Calculated properties

According to HSE06, KClF6 (space group R-3m) (remark: doubtful) has a me* of 1.75 m_e.